{"compound": "hexagonal cadmium(II) selenide", "system": "selenium on the cadmium site (Se_Cd), defect formation energy minimized over growth conditions", "method": "r²SCAN+rVV10 with HSE06 band edges", "remark": "further charges may be stable", "formation energy with Fermi level at valence band top (charge +2) [eV]": 0.88, "formation energy with Fermi level at valence band top (charge +1) [eV]": 1.03, "formation energy with Fermi level at valence band top (charge 0) [eV]": 1.47, "formation energy with Fermi level at valence band top (charge -1) [eV]": 3.12, "formation energy with Fermi level at valence band top (charge -2) [eV]": 4.60}
{"compound": "ordered GeSe0.875S0.125", "space_group": "P-1", "system": "fluorine-for-selenium substitution (F_Se), Wyckoff position 2i (0.03, 0.52, 0.15), at the chemical potential limit that most favours the defect", "method": "r²SCAN+rVV10 with HSE06 band edges", "formation energy with Fermi level at valence band top (charge +1) [eV]": 0.67, "formation energy with Fermi level at valence band top (charge 0) [eV]": 1.64, "formation energy with Fermi level at valence band top (charge -1) [eV]": 2.27}
{"compound": "ferroelectric orthorhombic zirconium(IV) oxide", "system": "chromium-for-zirconium substitution (Cr_Zr), defect formation energy minimized over growth conditions", "method": "r²SCAN with HSE06 band edges", "formation energy with Fermi level at valence band top (charge +2) [eV]": -1.08, "formation energy with Fermi level at valence band top (charge +1) [eV]": -0.12, "formation energy with Fermi level at valence band top (charge 0) [eV]": 1.40, "formation energy with Fermi level at valence band top (charge -1) [eV]": 3.48, "formation energy with Fermi level at valence band top (charge -2) [eV]": 7.92}
{"compound": "C-type yttrium sesquioxide", "system": "platinum interstitial (Pt_i), defect formation energy minimized over growth conditions", "method": "r²SCAN with HSE06 band edges", "remark": "further charges may be stable", "formation energy with Fermi level at valence band top (charge +4) [eV]": -3.62, "formation energy with Fermi level at valence band top (charge +3) [eV]": -2.21, "formation energy with Fermi level at valence band top (charge +1) [eV]": 2.22, "formation energy with Fermi level at valence band top (charge 0) [eV]": 4.11}
{"compound": "gamma-trisilicon tetranitride", "space_group": "Fd-3m", "system": "silicon interstitial (Si_i), defect formation energy minimized over growth conditions", "method": "r²SCAN with HSE06 band edges", "formation energy with Fermi level at valence band top (charge -2) [eV]": 19.95}
{"compound": "M-yttrium orthotantalate", "system": "titanium-for-tantalum substitution (Ti_Ta), defect formation energy minimized over growth conditions", "method": "r²SCAN with HSE06 band edges", "remark": "further charges may be stable", "formation energy with Fermi level at valence band top (charge +1) [eV]": 0.83, "formation energy with Fermi level at valence band top (charge 0) [eV]": 1.49, "formation energy with Fermi level at valence band top (charge -1) [eV]": 2.62, "formation energy with Fermi level at valence band top (charge -2) [eV]": 7.83}
{"compound": "molybdenite (moly disulfide)", "space_group": "P63/mmc", "system": "phosphorus-for-sulfur substitution (P_S), defect formation energy minimized over growth conditions", "method": "r²SCAN+rVV10 with HSE06 band edges", "remark": "The perfect crystal gains by a distortion that a defect or a carrier set off in another calculation, so it is probably unstable at 0 K, and these numbers are for the undistorted form", "formation energy with Fermi level at valence band top (charge 0) [eV]": 1.31, "formation energy with Fermi level at valence band top (charge -1) [eV]": 1.40}
{"compound": "wurtzite aluminium antimonide", "system": "vacancy on the antimony sublattice (V_Sb), defect formation energy minimized over growth conditions", "method": "r²SCAN+rVV10 with HSE06 band edges", "remark": "further charges may be stable", "formation energy with Fermi level at valence band top (charge -3) [eV]": 6.01}
{"compound": "Be3SrO4", "space_group": "P-62c", "system": "vacancy on the oxygen sublattice (V_O), 2d (2/3, 1/3, z) with z = 0.25, growth limit where the defect's ΔHf is lowest", "method": "r²SCAN with HSE06 band edges", "remark": "further charges may be stable", "formation energy with Fermi level at valence band top (charge +2) [eV]": -6.17, "formation energy with Fermi level at valence band top (charge +1) [eV]": -2.84, "formation energy with Fermi level at valence band top (charge 0) [eV]": 1.29}
{"compound": "beta-calcium orthosilicate", "system": "calcium interstitial (Ca_i), defect formation energy minimized over growth conditions", "method": "r²SCAN with HSE06 band edges", "formation energy with Fermi level at valence band top (charge +2) [eV]": -4.01, "formation energy with Fermi level at valence band top (charge 0) [eV]": 6.62}
{"compound": "Cu6TaNbSe8", "space_group": "F-43m", "system": "Cu on Ta's site, in the growth that favours it most", "method": "r²SCAN with HSE06 band edges", "formation energy with Fermi level at valence band top (charge -1) [eV]": 2.22, "formation energy with Fermi level at valence band top (charge -2) [eV]": 4.22, "formation energy with Fermi level at valence band top (charge -3) [eV]": 6.99}
{"compound": "cubic dysprosium sesquioxide", "system": "carbon interstitial (C_i), defect formation energy minimized over growth conditions", "method": "r²SCAN with HSE06 band edges", "formation energy with Fermi level at valence band top (charge +4) [eV]": -5.58, "formation energy with Fermi level at valence band top (charge +2) [eV]": -1.10, "formation energy with Fermi level at valence band top (charge 0) [eV]": 5.35, "formation energy with Fermi level at valence band top (charge -1) [eV]": 9.03, "formation energy with Fermi level at valence band top (charge -2) [eV]": 13.53}
{"compound": "strontium magnesium molybdenum oxide", "space_group": "I4/m", "system": "manganese-for-magnesium substitution (Mn_Mg), defect formation energy minimized over growth conditions", "method": "r²SCAN with HSE06 band edges", "formation energy with Fermi level at valence band top (charge -1) [eV]": 4.41}
{"compound": "Al2SrSb2O7", "space_group": "R32", "system": "silicon-for-aluminum substitution (Si_Al), defect formation energy minimized over growth conditions", "method": "r²SCAN with HSE06 band edges", "formation energy with Fermi level at valence band top (charge +1) [eV]": -1.89, "formation energy with Fermi level at valence band top (charge -1) [eV]": 5.65}
{"compound": "Pd2La2O5", "space_group": "P42/m", "system": "magnesium-for-lanthanum substitution (Mg_La), defect formation energy minimized over growth conditions", "method": "r²SCAN with HSE06 band edges", "remark": "further charges may be stable", "formation energy with Fermi level at valence band top (charge +1) [eV]": 2.50, "formation energy with Fermi level at valence band top (charge 0) [eV]": 2.07, "formation energy with Fermi level at valence band top (charge -1) [eV]": 2.58}
{"compound": "potassium hexafluoroarsenate(V)", "space_group": "R-3m", "system": "vacancy on the fluorine sublattice (V_F), defect formation energy minimized over growth conditions", "method": "r²SCAN with HSE06 band edges", "formation energy with Fermi level at valence band top (charge +1) [eV]": -2.84, "formation energy with Fermi level at valence band top (charge 0) [eV]": 1.34, "formation energy with Fermi level at valence band top (charge -1) [eV]": 6.86}
{"compound": "coesite (silicon(IV) oxide)", "system": "lithium interstitial (Li_i), defect formation energy minimized over growth conditions", "method": "r²SCAN with HSE06 band edges", "remark": "further charges may be stable", "formation energy with Fermi level at valence band top (charge +1) [eV]": -3.53, "formation energy with Fermi level at valence band top (charge 0) [eV]": 2.80}
{"compound": "dysprosium(III) iodate", "space_group": "P21/c", "system": "calcium-for-dysprosium substitution (Ca_Dy), chemical potentials set by the host's decomposition products", "method": "r²SCAN with HSE06 band edges", "formation energy with Fermi level at valence band top (charge +1) [eV]": 1.22, "formation energy with Fermi level at valence band top (charge 0) [eV]": 1.59, "formation energy with Fermi level at valence band top (charge -1) [eV]": 2.85}
{"compound": "rhombohedral tetraboron carbide", "system": "vacancy on the boron sublattice (V_B), 18h site at (0.17, 0.83, 0.14), under the most favorable growth conditions for the defect", "method": "r²SCAN with HSE06 band edges", "formation energy with Fermi level at valence band top (charge +2) [eV]": 4.22, "formation energy with Fermi level at valence band top (charge +1) [eV]": 3.69, "formation energy with Fermi level at valence band top (charge 0) [eV]": 4.41, "formation energy with Fermi level at valence band top (charge -1) [eV]": 5.88, "formation energy with Fermi level at valence band top (charge -2) [eV]": 8.56}
{"compound": "AlCuTeS", "space_group": "Cc", "system": "nitrogen-for-tellurium substitution (N_Te), defect formation energy minimized over growth conditions", "method": "r²SCAN with HSE06 band edges", "formation energy with Fermi level at valence band top (charge 0) [eV]": 3.19, "formation energy with Fermi level at valence band top (charge -1) [eV]": 3.27}
{"compound": "Ca3In2Si3O12", "space_group": "Ia-3d", "system": "Co on In's site, in the growth that favours it most", "method": "r²SCAN with HSE06 band edges", "remark": "further charges may be stable", "formation energy with Fermi level at valence band top (charge +1) [eV]": -0.63, "formation energy with Fermi level at valence band top (charge 0) [eV]": 0.71, "formation energy with Fermi level at valence band top (charge -1) [eV]": 3.58, "formation energy with Fermi level at valence band top (charge -2) [eV]": 9.39}
{"compound": "SnBi12O20", "space_group": "I23", "system": "bismuth interstitial (Bi_i), defect formation energy minimized over growth conditions", "method": "r²SCAN with HSE06 band edges", "remark": "further charges may be stable", "formation energy with Fermi level at valence band top (charge +3) [eV]": -3.33}
{"compound": "TmRbP4O12", "space_group": "P21/c", "system": "vacancy on the oxygen sublattice (V_O), at (0.16, 0.71, 0.1), Wyckoff 4e, for the growth condition that minimizes the defect's E_f", "method": "r²SCAN with HSE06 band edges", "formation energy with Fermi level at valence band top (charge +2) [eV]": -2.58, "formation energy with Fermi level at valence band top (charge +1) [eV]": -0.86, "formation energy with Fermi level at valence band top (charge 0) [eV]": 1.21, "formation energy with Fermi level at valence band top (charge -1) [eV]": 7.56, "formation energy with Fermi level at valence band top (charge -2) [eV]": 14.20}
{"compound": "HfLiRbS3", "space_group": "Cmcm", "system": "hydrogen interstitial (H_i), defect formation energy minimized over growth conditions", "method": "r²SCAN with HSE06 band edges", "formation energy with Fermi level at valence band top (charge +1) [eV]": -0.11, "formation energy with Fermi level at valence band top (charge -1) [eV]": 3.83}
{"compound": "Sr3GeO5", "space_group": "P4/ncc", "system": "nitrogen-for-oxygen substitution (N_O), at (0.08, 0.66, 0.4), Wyckoff 16g, synthesis conditions most conducive to this defect", "method": "r²SCAN with HSE06 band edges", "formation energy with Fermi level at valence band top (charge +1) [eV]": 1.75, "formation energy with Fermi level at valence band top (charge 0) [eV]": 2.48, "formation energy with Fermi level at valence band top (charge -1) [eV]": 3.95}
{"compound": "ZnSb2O4", "space_group": "P42/mbc", "system": "Sn on Sb's site, in the growth that favours it most", "method": "r²SCAN with HSE06 band edges", "formation energy with Fermi level at valence band top (charge 0) [eV]": 1.65, "formation energy with Fermi level at valence band top (charge -1) [eV]": 3.15}
{"compound": "SnBa5Te6", "space_group": "C2/m", "system": "tellurium on the tin site (Te_Sn), defect formation energy minimized over growth conditions", "method": "r²SCAN+rVV10 with HSE06 band edges", "remark": "further charges may be stable", "formation energy with Fermi level at valence band top (charge +2) [eV]": -0.15, "formation energy with Fermi level at valence band top (charge +1) [eV]": 0.74, "formation energy with Fermi level at valence band top (charge 0) [eV]": 1.56, "formation energy with Fermi level at valence band top (charge -1) [eV]": 2.60, "formation energy with Fermi level at valence band top (charge -2) [eV]": 3.65}
{"compound": "Bi2ZnBa2", "space_group": "Ibam", "system": "vacancy on the zinc sublattice (V_Zn), defect formation energy minimized over growth conditions", "method": "r²SCAN+rVV10 with HSE06 band edges", "formation energy with Fermi level at valence band top (charge 0) [eV]": 0.65, "formation energy with Fermi level at valence band top (charge -1) [eV]": 0.66, "formation energy with Fermi level at valence band top (charge -2) [eV]": 0.71}
{"compound": "AgZnPS4", "space_group": "Pna21", "system": "S on Zn's site, in the growth that favours it most", "method": "r²SCAN with HSE06 band edges", "formation energy with Fermi level at valence band top (charge +2) [eV]": 0.99, "formation energy with Fermi level at valence band top (charge +1) [eV]": 1.07, "formation energy with Fermi level at valence band top (charge 0) [eV]": 1.44, "formation energy with Fermi level at valence band top (charge -1) [eV]": 3.03, "formation energy with Fermi level at valence band top (charge -2) [eV]": 5.14}
{"compound": "C7H7NO6Sr", "space_group": "P-1", "system": "vacancy on the nitrogen sublattice (V_N), chemical potentials set by the host's decomposition products", "method": "r²SCAN+rVV10 with HSE06 band edges", "formation energy with Fermi level at valence band top (charge 0) [eV]": 1.36, "formation energy with Fermi level at valence band top (charge -1) [eV]": 4.26}
{"compound": "ordered Ba0.75Sr0.25O", "space_group": "Cmmm", "system": "lithium-for-strontium substitution (Li_Sr), defect formation energy minimized over growth conditions", "method": "r²SCAN with HSE06 band edges", "remark": "further charges may be stable", "formation energy with Fermi level at valence band top (charge +1) [eV]": 1.51, "formation energy with Fermi level at valence band top (charge -1) [eV]": 2.19}
{"compound": "CaSnO3", "space_group": "R-3", "system": "O vacancy, in the growth that favours it most", "method": "r²SCAN with HSE06 band edges", "remark": "further charges may be stable", "formation energy with Fermi level at valence band top (charge +2) [eV]": -3.62, "formation energy with Fermi level at valence band top (charge +1) [eV]": -1.00, "formation energy with Fermi level at valence band top (charge 0) [eV]": 1.88}